Calculated properties

BiAc2O2 in No. 63 by r2SCAN+rVV10 -> cell volume (Z = 8) 1029 Å³
Ag2InSb in No. 123 by PET-OMAD-S (machine-learned potential) -> cell volume V 91.13 Å³, number of atoms in the cell 4
Cu2Au3 in No. 166 by r2SCAN+SOC -> volume of the conventional unit cell (hexagonal axes, Z = 3) 230.0 Å³
IrTi3Si4 in No. 6 by r2SCAN meta-GGA -> volume of the conventional unit cell 114.9 Å³, number of formula units Z 1, volume per atom 14.37 Å³